First-principles data

AlBNSb (space group P-6m2) / optB88-vdW / volume of the conventional unit cell (4 atoms) 82.57 Å³